With r²SCAN+rVV10, we obtain for amorphous Si58C30H6N6 at 2.078 g/cm³ (remark: a learned potential made the glass) a modulus of elasticity of 111.470 GPa, an average bond length d_avg of 2.016 Å, a formation energy of 0.186 eV/atom and a pressure P of -4.961 GPa. Calculations on Ag2TaSbO6 (Imm2) with r2SCAN yield a volumetric mass density of 7.35 g/cm^3 and a cohesive energy Ec of 5.00 eV/atom. Calculations on monoclinic HgGeSe (No. 12) with r²SCAN+rVV10 yield a product of resistivity and electron mean free path along the least favourable axis of 165 ×10⁻¹⁶ Ω m². Calculations on orthorhombic strontium tin telluride (SrSnTe3) (No. 62) with r²SCAN+rVV10 yield a PDOS(EF) of strontium 4d orbitals per eV per atom of Sr of 0.066, a PDOS(EF) of tin 5s orbitals per eV per atom of Sn of 0.15, a PDOS(EF) of tin 5p orbitals per eV per atom of Sn of 0.10, a PDOS(EF) of tellurium 5s orbitals per eV per atom of Te of 0.011 and a PDOS(EF) of tellurium 5p orbitals per eV per atom of Te of 0.34.